Computed values

| Formula | Space group | Case | Method | Remark | Result | experiment |
|---|---|---|---|---|---|---|
| CaAl2Se4 | #82 | - | hybrid DFT (HSE06) | - | elastic Debye temperature 201.1 K | - |
| YScPtCu | #38 | - | DFT (r2SCAN) | - | field gradient Vzz (Cu) 5.01 ×10²¹ V/m²; field gradient's asymmetry (Cu) 0.06; quadrupole coupling size (Cu) 26.7 MHz; highest NQR line (Cu) 13.3 MHz | - |
| SrNbO2N (strontium niobium oxynitride) | #46 | - | HSE06 with spin–orbit coupling | - | undoped conductivity over relaxation time (900 K) 0.0031 ×10¹⁸ per Ω m s | - |
| GeSbTe3 | R3m | - | r2SCAN+rVV10 | - | bulk modulus 33 GPa | - |
| Mg6Bi2PN | #225 | (110) facet, terminated by 2 Mg, with Mg2Bi2PN beneath | DFT (r2SCAN) | - | theoretical gap at face 0.00 eV | - |
| Y4Ru2In5 | P2/m | - | DFT (r2SCAN) | - | elastic constant (C11) 125 GPa; elastic constant (C12) 45.8 GPa; elastic constant (C13) 49.4 GPa; elastic constant (C22) 61.2 GPa; elastic constant (C23) 68.1 GPa; elastic constant (C33) 99.3 GPa | - |
| NbCr2Se5S | #8 | -0.5% axial strain in the [010] direction | r2SCAN+rVV10 | - | density of states within about 0.2 eV of the Fermi level 0.311 states/eV per atom; spin polarisation near the Fermi level 40.70 %; largest spin moment on one atom 2.880 μB | - |
| BaNH (barium imide) | #63 | - | DFT (r2SCAN) | - | hole mass (along a) 0.47 m_e; hole mass (along b) 1.9 m_e; hole mass (along c) 2.7 m_e | - |
| ferroelectric orthorhombic zirconium(IV) oxide | - | Cl_{i}, in the growth regime where the defect forms most readily | r2SCAN with HSE06 band edges | further charges may be stable | formation energy with Fermi level in mid gap 4.94 eV | - |
| C4H7NO5 | #19 | - | r2SCAN+rVV10 | - | distance to the next valence band 0.00 eV | - |
| BaSrCu3O5 | #38 | - | DFT (PBEsol) | - | lattice constant a 3.635 Å; lattice constant b 3.940 Å; lattice constant c 19.29 Å; density 5.956 g/cm³; mean distance to the nearest neighbour 2.045 Å | - |
| HfGe2O6 | #15 | Sb_{Ge} | DD-RSH-CAM | - | transition level above valence band (+1/-1) 5.58 eV; transition level below conduction band (+1/-1) 2.56 eV | - |
| CsCO2N5 | #15 | - | hybrid DFT (HSE06) | - | theoretical band gap 4.27 eV | - |
| Ba2TiSeS3 | Immm | - | r2SCAN+rVV10 | - | bulk over shear modulus 2.03; longitudinal sound speed 4.75 km/s; transverse sound speed 2.59 km/s; mean sound speed 2.89 km/s; Debye temperature 289 K; minimum lattice thermal conductivity 0.62 W/(m K) | - |
| Li2PdNpO6 | R3 | - | DFT (r2SCAN) | - | distance to the next valence band of its spin 0.18 eV; distance to the valence top of the other spin 0.26 eV | - |
| KTl2CrF6 | #225 | - | r2SCAN+U | - | effective density of valence states at 300 K 2.6e+21 per cm³; distance to the next valence band of its spin 0.00 eV; distance to the valence top of the other spin 1.59 eV | - |
| Sc3ZnAl3 | #44 | - | DFT (r2SCAN) | - | states at the Fermi level 0.61 per eV per atom | - |
| NaY(PO4)F | #12 | Mg_{Na} | r2SCAN with HSE06 band edges | - | transition level above valence band (+1/0) 6.43 eV; transition level below conduction band (+1/0) 1.09 eV; transition level above valence band (0/-1) 6.87 eV; transition level below conduction band (0/-1) 0.65 eV | - |
| SrSc2(SeO3)4 | P-1 | O vacancy, site 2i at 0.15 0.65 0.9 | r2SCAN with HSE06 band edges | further charges may be stable | zero phonon line (electron capture at charge +1) 3.14 eV; relaxation energy (electron capture at charge +1) 0.97 eV; mean phonon energy (electron capture at charge +1) 77 meV; lower bound on the Huang Rhys factor (electron capture at charge +1) 12.7; classical barrier to nonradiative capture (electron capture at charge +1) 1.20 eV; emission peak if radiative (electron capture at charge +1) 2.17 eV | - |
| black P | Cmce | - | rVV10 | - | lowest optical phonon at the zone centre (negative if imaginary) 130.1 cm⁻¹ | - |
| Al4AsS3 | I4/mmm | +3.6% uniaxial strain along [001], other dimensions held | DFT (r2SCAN) | - | lowest optical phonon at the zone centre (negative if imaginary) -128.4 cm⁻¹ | - |
| Hg2CdSn2S5 | #160 | cell parameters taken from Pb2CdSn2S5 | DFT (PBEsol) | doubtful: this method may have relaxed the cell to another structure than the given one | density of states within about 0.2 eV of the Fermi level 0.220 states/eV per atom | - |
| zinc-blende cobaltous oxide | - | - | DFT (r2SCAN) | - | density 5.46 g/cm³; energy above competing phases 75 meV/atom; cohesive energy 4.90 eV/atom | CoO (Fm-3m): density 6.46 g/cm³, cohesive energy 911.8 kJ/mol (298 K) |
| InAsSe3 | #36 | Mg_{In}, in the growth regime where the defect forms most readily | r2SCAN+rVV10 with HSE06 band edges | - | formation energy with Fermi level in mid gap 0.12 eV | - |